First-principles data

Within r2SCAN+rVV10, C17H12BrFN2O2 in P-1, No. 2 is found to have an energy separation between the two highest valence bands of 0.15 eV. CsPaS3 (cesium protactinium sulfide) in Pm-3m, No. 221 was studied in r2SCAN+rVV10, where its energy separation between the two highest valence bands equals 0.00 eV. C8H10N6O2 in P21/c, No. 14 was studied in r2SCAN+rVV10, where its energy separation between the two highest valence bands equals 0.00 eV. Within DFT-r2SCAN, CsKNa2Li12Si4O16 in I4/m, No. 87 is found to have an energy separation between the two highest valence bands of 0.01 eV. C6H4F8N2P4 in P-1 was studied in r2SCAN+rVV10, where its energy separation between the two highest valence bands equals 0.05 eV. Within DFT-r2SCAN, Ac3Al2RhO9 (actinium aluminum rhodium oxide) in P-3m1, No. 164 is found to have an energy separation between the two highest valence bands of 0.00 eV. Within DFT-r2SCAN, Ba2Sc2(B2O5)(BO3)2 in C2/c, No. 15 is found to have an energy separation between the two highest valence bands of 0.00 eV. Within r2SCAN+rVV10, C8H24Cl2N2Si4 in P21/c, No. 14 is found to have an energy separation between the two highest valence bands of 0.00 eV.